Simulation summary

Crystal  Symmetry  System  Functional  Substitution energy [eV]
L12 Pt3Ag  Pm-3m  Rh substituting for Ag, 1 in 8  HSE06  -0.14